formula & symmetry & method & remark & estimated position of the lowest-energy 4f–5d absorption of trivalent cerium [eV] \\
\hline
Ba2LaAlO5 & I4/mcm & r2SCAN+U ΔSCF, scaled to measurement & in a strongly distorted host & 3.74 \\